Co₄Si₂Zr in P4₂/mnm, tetragonal
functional: r²SCAN
interband ε2 (0.5 eV): 65
interband ε2 (0.75 eV): 42
interband ε2 (1 eV): 37
interband ε2 (1.25 eV): 37
interband ε2 (1.5 eV): 34
interband ε2 (2 eV): 25

CdPb₂S₆U in R3, rhombohedral
functional: r2SCAN+rVV10
formation energy: -0.90 eV per atom

Ba₆OS₁₅Ti₅ in C222₁, orthorhombic
functional: r²SCAN
shear modulus: 27 GPa
Young's modulus: 69 GPa

Ga₂HfMo₂ in P4/mbm, tetragonal
functional: r²SCAN
mean interband ε2 from 800 to 2500 nm: 23

BaCa2Zn2Ge2 in R-3m
functional: r²SCAN
nearest neighbours (Zn–Ge): 2.63 Å
nearest neighbours (Ca–Zn): 2.96 Å
nearest neighbours (Ba–Ge): 3.56 Å

I4̄2d ZnSnP₂(100) covered by F4̄3m CdS(100), coincidence cell 3
functional: r2SCAN+rVV10
shortest distance across: 2.35 Å

TiNb4Mo3 in R-3m, (10-11) surface
functional: GGA-PBEsol
surface energy: 2.95 J/m²

BaRhSi in P213
functional: r²SCAN
formation energy: -0.75 eV per atom

AuGeSc₂ in P2₁/m, monoclinic
functional: r²SCAN
elastic constant (C44): 75.1 GPa
elastic constant (C55): 31.6 GPa
elastic constant (C66): 68.1 GPa
elastic constant (C15): 13.9 GPa
elastic constant (C25): -6.4 GPa
elastic constant (C35): 7.3 GPa

Sc2MnCo5B2 in P4/mbm
functional: r²SCAN
formation energy: -0.41 eV per atom

P42/mnm RuO2(100) on P41212 MgAs4(100)
functional: r2SCAN+rVV10
remark: this method failed a lab check: work of separation
work of separation: 1.32 J/m²

YCu2Se3 in C2/m
functional: r²SCAN
formation energy: -0.94 eV per atom

Sr2NiIrIn4 in Amm2
functional: r²SCAN
reflectance (450 nm): 46 %
reflectance (550 nm): 47 %
reflectance (633 nm): 53 %
reflectance (650 nm): 55 %

CrLa₂MoO₈ in C2, monoclinic, +1% strain applied along the [001] axis
functional: r²SCAN
lowest optical phonon at the zone centre (negative if imaginary): 80.57 cm⁻¹

BaNbRbS₄ in P2₁/m, monoclinic
functional: HSE
theoretical least direct gap: 3.18 eV
theoretical band gap with spin-orbit coupling: 3.17 eV

LiPd3Ga in Cmcm
functional: r²SCAN
resistivity times mean free path along worst axis: 14.1 ×10⁻¹⁶ Ω m²

film of Pmc2₁ ScAlN₂(100) [wurtzite (11-20)] on P6₃/mmc MoTe₂(0001)
functional: r2SCAN+rVV10 with HSE06 band edges
valence offset (film less substrate): 0.08 eV
conduction offset (film less substrate): 3.08 eV

AuPdSn₄ in P4/mmm, tetragonal
functional: r²SCAN
electrons per atom (filled shells, Pd 4d): 9.3
band centre from the Fermi level (filled shells, Pd 4d): -3.73 eV
electrons per atom (filled shells, Au 5d): 9.6
band centre from the Fermi level (filled shells, Au 5d): -5.45 eV
electrons per atom (filled shells, Sn 5s): 1.6
band centre from the Fermi level (filled shells, Sn 5s): -7.22 eV

CsF₂NpS in Cmcm, orthorhombic
functional: r²SCAN
magnetisation: 0.37 T

Bi₂CaPt₂ in P2₁/m, monoclinic
functional: r2SCAN+rVV10
permittivity at 633 nm (ε1): -2.0
permittivity at 633 nm (ε2): 15

CaO₁₂P₃TaTi in R3c, rhombohedral
functional: r2SCAN+U
energy above hull: 65 meV/atom
density: 3.81 g/cm³
formation energy with spin-orbit coupling: -2.877 eV/atom

LiCdBO3 in P-6, holes
functional: HSE06 + spin-orbit coupling
highest power factor over relaxation time (300 K): 5.6 ×10¹⁰ W/(m K² s)
highest power factor over relaxation time (600 K): 12 ×10¹⁰ W/(m K² s)
highest power factor over relaxation time (900 K): 15 ×10¹⁰ W/(m K² s)

La2Mg4RuPt in Amm2
functional: r²SCAN
width of hyperbolic range: 0.00 eV
mean interband ε2 from 800 to 2500 nm: 34

AgBaO₉P₃ in P2₁2₁2₁, orthorhombic, Ba self-interstitial, in the growth limit that most favours this defect
functional: r2SCAN with HSE06 band edges
remark: further charges may be stable
formation energy with Fermi level at valence band top (charge +1): 2.82 eV
formation energy with Fermi level at valence band top (charge 0): 6.35 eV